DFT results

With DFT (PBEsol), we obtain for PdFe4Pt2 [Cm] a density of states within about 0.4 eV of the Fermi level of 0.921 states/eV per atom, a spin polarisation near the Fermi level of -42.89 % and a largest spin moment on one atom of 2.842 μB.

With DFT (r2SCAN), we obtain for Ba2Mg6ZnGa [R-3m] a volume of 29 Å³ per atom.

Calculations on Zr5Zn [P-62m] with DFT (r2SCAN) yield a lowest optical phonon at the zone centre (negative if imaginary) of 71.62 cm⁻¹.

Calculations on HfCr2 [Cmcm] with DFT (r2SCAN) yield a nearest neighbours (Cr–Cr) of 2.47 Å and a nearest neighbours (Hf–Cr) of 2.89 Å.

Calculations on Y2Pt2Bi [P4/mbm] with DFT (r2SCAN) yield a mean Bader charge (Y) of 1.77 e, a mean Bader charge (Pt) of -1.56 e and a mean Bader charge (Bi) of -0.43 e.

Calculations on Ba8AgGa2 [C2/m] with r²SCAN+rVV10 (remark: the magnetic order is undecided) yield a largest atomic moment of 0.05 μB, a magnetisation of 0.01 T and a size of the spin polarisation at Fermi level of 12 %.

With r²SCAN+rVV10, we obtain for Y6FeBi2 [P-62m] a site moments (Fe) of -2.77 μB.

With r²SCAN+rVV10 with HSE06 band edges, we obtain for a W vacancy defect in ordered W0.5Mo0.5Se2 [Cmm2] a zero phonon line (hole capture at charge -2) of 0.92 eV, a relaxation energy (hole capture at charge -2) of 0.07 eV, an emission peak if radiative (hole capture at charge -2) of 0.84 eV and an emission width at 300 K (hole capture at charge -2) of 0.15 eV.

Calculations on tetragonal γ-LiAlO2 with r²SCAN shifted to the HSE06 gap yield an onset of direct absorption at 1 per μm of 7.14 eV, a calculated onset above band gap of 0.59 eV, an onset of direct absorption at 10 per μm of 7.55 eV, a direct absorption at 589 nm of 0.00 per μm and an efficiency of an ideal solar cell 0.5 μm thick by direct absorption of 0.0 %.

With DFT (r2SCAN), we obtain for VRhPd [Cmcm] a resistivity times mean free path along worst axis of 40.5 ×10⁻¹⁶ Ω m².

Calculations on holes in Y3CuO6 [P-1] with r²SCAN with spin–orbit coupling (remark: The undoped crystal's own electrons and holes change the coefficient by 10 μV/K or more up to 10¹⁸ per cm³ at 900 K, and the second set's often at heavier doping and lower temperature too. Those values hang on the gap, and on giving electrons and holes the same relaxation time. r2SCAN usually makes a gap too narrow. HSE06 gives these bands a gap of 2.26 eV) yield a highest power factor over relaxation time (300 K) of 21 ×10¹⁰ W/(m K² s), a highest power factor over relaxation time (600 K) of 32 ×10¹⁰ W/(m K² s) and a highest power factor over relaxation time (900 K) of 39 ×10¹⁰ W/(m K² s).

With DFT (r2SCAN), we obtain for La2AgSi3 [Imm2] a plasma frequency of 3.22 eV, a rms Fermi velocity of 4.18 ×10⁵ m/s, a resistivity times mean free path of 22.2 ×10⁻¹⁶ Ω m², a lowest plasma frequency of 2.55 eV, a highest plasma frequency of 3.82 eV and a resistivity times mean free path along best axis of 16.4 ×10⁻¹⁶ Ω m².

Calculations on a Ba2Ca2Cu2Ga2O6SeS(001) slab [Pmma] with r²SCAN+rVV10 yield a surface semilocal ionisation energy of 1.60 eV and a surface semilocal electron affinity of 0.25 eV.

Calculations on K3(B12H12)I [R-3m] with DFT (r2SCAN) (remark: has imaginary modes) yield an electronic permittivity of 2.92, an ionic permittivity of 6.43, a refractive index of 1.71, a birefringence of 0.007, a reflectance below the gap of 0.069 and an electronic polarisability of 31.3 Å³ per formula unit.

With r²SCAN with HSE06 band edges, we obtain for O-site N in columbite-type ZnV2O6 (Wyckoff 8d, x = 0.08, y = 0.12, z = 0.6) (remark: further charges may be stable) a transition level above valence band (+3/-1) of 1.80 eV and a transition level below conduction band (+3/-1) of 1.70 eV.

Calculations on KNa2CrO4 [I222] with r²SCAN+U yield a distance to the next valence band of its spin of 2.35 eV.

With DFT (r2SCAN), we obtain for Nb2VRh [Ama2] a width of hyperbolic range of 0.00 eV and a mean interband ε2 from 800 to 2500 nm of 71.

Calculations on CuAlGeS4 [I-4] with r²SCAN+rVV10 yield a net magnetic moment of 0.0 μB per atom.

Calculations on ordered NbAs0.25P0.75 [Pmm2] (under biaxial strain of -4.5% in the (001) plane) with hybrid DFT (HSE06) yield a volume of 15 Å³ per atom.

With r²SCAN-L, we obtain for TiRh5 [Cmmm] a volume of 14 Å³ per atom.

Calculations on electrons in HgCd2S3 [Cc] with HSE06 with spin–orbit coupling yield a Seebeck coefficient at 300 K (doping 1e+18 per cm³) of -244 μV/K, a Seebeck coefficient at 300 K (doping 1e+19 per cm³) of -89 μV/K and a Seebeck coefficient at 300 K (doping 1e+20 per cm³) of -24 μV/K.

Calculations on O on As's site in Ti2Ru3As2 [R3m] (site 3a at 0 0 0.25, in the growth that favours it most) with r²SCAN with HSE06 band edges (remark: further charges may be stable) yield a formation energy with Fermi level in mid gap of 3.79 eV.

With r²SCAN+rVV10, we obtain for TlOBr [Pmmn] a hole mass (along a) of 0.74 m_e, a hole mass (along b) of 2.2 m_e and a hole mass (along c) of 5.8 m_e.

With r²SCAN with HSE06 band edges, we obtain for Ca-site Li in gamma-Ca2SiO4 [Pnma] (Wyckoff position 4a (0, 0, 0)) (remark: further charges may be stable) a zero phonon line (electron capture at charge 0) of 4.18 eV, a relaxation energy (electron capture at charge 0) of 1.23 eV, a mean phonon energy (electron capture at charge 0) of 70 meV, a lower bound on the Huang Rhys factor (electron capture at charge 0) of 17.6, a classical barrier to nonradiative capture (electron capture at charge 0) of 1.75 eV and an emission peak if radiative (electron capture at charge 0) of 2.94 eV.